Simulation summary

formula & symmetry & theory & result \\
\hline
Fe3 Rh1 Ti4 & No. 123 & r2SCAN & unit cell volume (Z = 1) 108.5 Å³ \\
Bi1 Mg3 O5 & No. 1 & r2SCAN+rVV10 & conventional cell volume 222.3 Å³; number of atoms in the cell 18 \\
TlAlPAs & Pmm2 & PBEsol & cell volume (4 atoms) 99.00 Å³ \\
B4 Fe2 Mo1 & No. 71 & MACE-MPA-0 (machine-learned potential) & unit cell volume 114.7 Å³; number of formula units Z 2 \\